{"formula": "a-W–Ca (78 at.% W and 22 at.% Ca)", "xc": "r2SCAN", "remark": "a learned potential made the glass", "density [g/cm³]": 11.517, "mean coordination": 12.187, "mean bond length [Å]": 3.068, "formation energy [eV/atom]": 0.578}
{"formula": "cubic RhMnCrSi", "sg": "F4̄3m, #216", "xc": "r2SCAN", "density [g/cm³]": 7.74}
{"formula": "rhombohedral ScBiTe₃", "sg": "R3m, #160", "xc": "r2SCAN+rVV10", "density [g/cm³]": 6.55, "energy above competing phases [meV/atom]": 23, "cohesive energy [eV/atom]": 3.69}
{"formula": "orthorhombic Au₂Ge", "sg": "Imma, #74", "case": "no spin", "xc": "r2SCAN", "density [g/cm³]": 13.22, "cohesive energy [eV/atom]": 3.53, "states at Fermi level [per eV per atom]": 0.215}
{"formula": "tetragonal TiHgCu₂Se₄", "sg": "I4̄2m, #121", "xc": "r2SCAN", "density [g/cm³]": 6.15, "energy above competing phases [meV/atom]": 62, "cohesive energy [eV/atom]": 3.46}
{"formula": "HgZnGeTe4", "sg": "I-4", "xc": "r2SCAN+rVV10", "density [g/cm³]": 6.46, "energy above competing phases [meV/atom]": 21, "cohesive energy [eV/atom]": 2.56}
{"formula": "monoclinic Pd₇Ti₂", "sg": "C2/m, #12", "xc": "PBEsol", "density [g/cm³]": 10.13, "mean distance to the nearest neighbour [Å]": 2.536, "lattice constant a [Å]": 4.814, "lattice constant b [Å]": 9.184, "lattice constant c [Å]": 6.677, "β of the conventional cell [°]": 111.0}
{"formula": "rhombohedral Sn₂RbP₂", "sg": "R3̄m, #166", "xc": "r2SCAN", "density [g/cm³]": 4.64, "energy above competing phases [meV/atom]": 32, "cohesive energy [eV/atom]": 3.10, "states at Fermi level [per eV per atom]": 0.30}
{"formula": "Sb4Se5S", "sg": "P21/m", "xc": "r2SCAN+rVV10", "density [g/cm³]": 5.52, "energy above competing phases [meV/atom]": 0, "cohesive energy [eV/atom]": 3.07}
{"formula": "monoclinic Mn₂SrGe", "sg": "C2/m, #12", "xc": "r2SCAN", "density [g/cm³]": 5.11, "energy above competing phases [meV/atom]": 86, "cohesive energy [eV/atom]": 3.38, "states at Fermi level [per eV per atom]": 0.39}
{"formula": "monoclinic Bi₃Al₃Cd₂ZnTe₃", "sg": "Cm, #8", "xc": "r2SCAN", "density [g/cm³]": 5.884, "mean distance to the nearest neighbour [Å]": 2.717, "lattice constant a [Å]": 7.804, "lattice constant b [Å]": 13.53, "lattice constant c [Å]": 7.827, "β of the conventional cell [°]": 109.4}
{"formula": "BiAuSnTe3", "sg": "P21/m", "xc": "r2SCAN+rVV10", "density [g/cm³]": 8.16}
{"formula": "monoclinic Hf₅ScN₆", "sg": "C2/m, #12", "xc": "PBEsol", "density [g/cm³]": 12.47, "energy above competing phases [meV/atom]": 2, "states at Fermi level [per eV per atom]": 0.28}
{"formula": "orthorhombic Co₂La₃Ge₂H₃O", "sg": "Imm2, #44", "xc": "r2SCAN", "density [g/cm³]": 6.44, "cohesive energy [eV/atom]": 4.63, "states at Fermi level [per eV per atom]": 0.368}
{"formula": "ScHfTi2N4", "sg": "P63/mmc", "xc": "r2SCAN", "density [g/cm³]": 7.48, "energy above competing phases [meV/atom]": 54, "cohesive energy [eV/atom]": 6.84, "states at Fermi level [per eV per atom]": 0.38}
{"formula": "1T-PdSe2", "sg": "P-3m1", "case": "started as C2/m", "xc": "r2SCAN+D3(BJ)", "density [g/cm³]": 7.409, "mean distance to the nearest neighbour [Å]": 2.521, "lattice constant a [Å]": 3.746, "lattice constant c [Å]": 4.875, "shortest distance from Pd to another atom [Å]": 2.521, "measured": "PdSe2 (distorted pyrite-type orthorhombic, Pbca): density 6.77 g/cm³"}
{"formula": "non-crystalline Ge–Te–Se (48 at.% Ge, 20 at.% Te and 32 at.% Se)", "xc": "r2SCAN+rVV10", "remark": "a learned potential made the glass", "density [g/cm³]": 5.05}
{"formula": "tetragonal CoTa₂", "sg": "I4/mcm, #140", "xc": "r2SCAN+rVV10", "density [g/cm³]": 15.36, "energy above competing phases [meV/atom]": -46, "cohesive energy [eV/atom]": 7.41, "states at Fermi level [per eV per atom]": 0.78}
{"formula": "Bi2CoFeO6", "sg": "P4mm", "xc": "r2SCAN+U", "density [g/cm³]": 7.91}
{"formula": "orthorhombic ReMgS₄", "sg": "Cmmm, #65", "xc": "r2SCAN", "density [g/cm³]": 4.649, "mean distance to the nearest neighbour [Å]": 2.363, "lattice constant a [Å]": 8.086, "lattice constant b [Å]": 8.406, "lattice constant c [Å]": 3.560, "mean distance from the Mg site to its 6 nearest neighbours [Å]": 2.529}
{"formula": "Cs2KAs", "sg": "P63/mmc", "xc": "r2SCAN+rVV10", "density [g/cm³]": 3.68, "cohesive energy [eV/atom]": 1.86}
{"formula": "tetragonal ZnTcTi₃", "sg": "I4mm, #107", "xc": "r2SCAN", "density [g/cm³]": 6.55, "cohesive energy [eV/atom]": 4.70, "states at Fermi level [per eV per atom]": 0.894}
{"formula": "orthorhombic Al₂Ag₃Cu₃", "sg": "Pmm2, #25", "case": "1 + 1 superlattice", "xc": "r2SCAN", "density [g/cm³]": 8.158, "mean distance to the nearest neighbour [Å]": 2.654, "lattice constant a [Å]": 4.361, "lattice constant b [Å]": 5.531, "lattice constant c [Å]": 4.796, "mean distance from Cu to its 12 nearest neighbours [Å]": 2.730}
{"formula": "tetragonal SrGePN₃", "sg": "I4̄, #82", "xc": "r2SCAN", "density [g/cm³]": 3.85, "energy above competing phases [meV/atom]": 211, "cohesive energy [eV/atom]": 4.57}
{"formula": "orthorhombic ZrGeW₂Si₂", "sg": "Amm2, #38", "xc": "r2SCAN", "density [g/cm³]": 10.41, "mean distance to the nearest neighbour [Å]": 2.610, "lattice constant a [Å]": 3.596, "lattice constant b [Å]": 4.233, "lattice constant c [Å]": 12.31, "mean distance from the Zr site to its 10 nearest neighbours [Å]": 2.763}
{"formula": "D019 GaMn₃", "sg": "P6₃/mmc, #194", "xc": "r2SCAN", "density [g/cm³]": 6.70, "cohesive energy [eV/atom]": 3.28, "states at Fermi level [per eV per atom]": 0.59, "measured": "GaMn3 (tetragonal, I4/mmm): density 7184 kg/m³ (300 K, from X-ray cell)"}
{"formula": "non-crystalline Sb–Te (32 at.% Sb and 68 at.% Te)", "xc": "r2SCAN+rVV10", "remark": "a learned potential made the glass", "density [g/cm³]": 5.894, "Young's modulus [GPa]": 20.818, "mean coordination": 2.624, "mean bond length [Å]": 2.902, "formation energy [eV/atom]": 0.018}
{"formula": "non-crystalline LaZrOx (La:Zr = 57:43)", "xc": "r2SCAN+rVV10", "remark": "a learned potential made the glass", "density [g/cm³]": 5.86}
{"formula": "2H-GeC", "xc": "r2SCAN", "density [g/cm³]": 5.90, "energy above competing phases [meV/atom]": 373, "cohesive energy [eV/atom]": 5.37}
{"formula": "monoclinic AgSi₂H₂Br", "sg": "P2₁/m, #11", "xc": "r2SCAN", "density [g/cm³]": 3.36, "energy above competing phases [meV/atom]": 136, "cohesive energy [eV/atom]": 3.10}
{"formula": "tetragonal AlAgGe₂As₄", "sg": "I4̄, #82", "xc": "r2SCAN", "density [g/cm³]": 5.13, "energy above competing phases [meV/atom]": 64, "cohesive energy [eV/atom]": 3.34}
{"formula": "non-crystalline HfSrOx (Hf:Sr = 74:26)", "xc": "r2SCAN+rVV10", "remark": "a learned potential made the glass", "density [g/cm³]": 8.08}